1. cubic perovskite cesium calcium fluoride, evaluated at temperature T = 300 K: r²SCAN cubic forces at classical thermal displacements percent of harmonic 22, four phonon percent of heat carrying phonons scattering 18, tunnelling percent of conductivity 10
2. CaO (quicklime) in P63/mmc, #194, evaluated at temperature T = 600 K: r²SCAN cubic forces at classical thermal displacements percent of harmonic 20, four phonon percent of heat carrying phonons scattering 17, tunnelling percent of conductivity 14
3. La2 O4 Pt1 in Cmce, #64, evaluated at temperature T = 300 K: r²SCAN cubic forces at classical thermal displacements percent of harmonic 18, four phonon percent of heat carrying phonons scattering 19, tunnelling percent of conductivity 4
4. As7 Bi1 Ga8 in F-43m, #216, evaluated at temperature T = 600 K: r²SCAN cubic forces at classical thermal displacements percent of harmonic 23, four phonon percent of heat carrying phonons scattering 17
5. Ba7 O21 Ta4 Ti2 in R-3m, #166, evaluated at temperature T = 300 K: r²SCAN cubic forces at classical thermal displacements percent of harmonic 16, four phonon percent of heat carrying phonons scattering 8, tunnelling percent of conductivity 16
6. Ge1 O6 Sn1 V1 in P42nm, #102, evaluated at temperature T = 300 K: r²SCAN+U cubic forces at classical thermal displacements percent of harmonic 12, four phonon percent of heat carrying phonons scattering 3, tunnelling percent of conductivity 3
7. Bi1 P1 Sr2 Zn1 in P21/m, #11, evaluated at temperature T = 600 K: r²SCAN+rVV10 cubic forces at classical thermal displacements percent of harmonic 30, four phonon percent of heat carrying phonons scattering 16, tunnelling percent of conductivity 12
8. SrZr4(PO4)6 in R-3, at 300 K: r²SCAN cubic forces at classical thermal displacements percent of harmonic 12